Q: What does r2SCAN+rVV10 give for CdPaI2F6 (Cmmm)?
A: The colour CIELAB (L*) is 67, the colour CIELAB (a*) is -2, the colour CIELAB (b*) is 5 and the colour CIELAB (C*) is 5.

Q: What does r2SCAN+rVV10 give for a-Si–H (62 at.% Si and 38 at.% H, 1.868 g/cm3) (remark: a learned potential made the glass)?
A: The Cahill-Pohl minimum thermal conductivity at 300 K is 1.0 W/(m K), the Cahill-Pohl minimum thermal conductivity at high temperature is 1.2 W/(m K), the longitudinal speed of sound is 6.18 km/s and the transverse speed of sound is 3.54 km/s.

Q: What does PET-OMAD-S (machine-learned potential) give for SrGa3Al (I4mm) (remark: without LO-TO splitting)?
A: The top optical phonon is 306 cm-1.

Task: estimate the r2SCAN+rVV10 result for BaAgP (P63/mmc) (at 600 K).
Answer: frequency below which heat is carried (50%) 57 cm-1 and frequency below which heat is carried (90%) 108 cm-1

Task: estimate the r2SCAN result for TaCo (R-3m).
Answer: plasma frequency 1.77 eV, rms Fermi velocity 1.40 ×10⁵ m/s, lowest plasma frequency 1.16 eV and highest plasma frequency 2.00 eV

Q: What does DD-RSH-CAM give for interstitial H in antiperovskite Ca3SnO (Pm-3m)?
A: The transition level above valence band (+1/0) is 0.19 eV and the transition level below conduction band (+1/0) is 0.00 eV.

Q: What does LDA give for ordered Mg0.25Hg0.25Zn0.5Te (R3m)?
A: The volume is 30.3 Å³/atom.

Q: What does r2SCAN, Reuss's bound at 300 K give for ScSbO4 (I-4m2)?
A: The Reuss bulk modulus at 300 K by r2SCAN is 157.5 GPa.